Calculated properties

formula	space group	method	energy separation ΔE to the next valence band [eV]
tetragonal GaMg$_{2}$CuS$_{4}$	#121	r2SCAN	0.00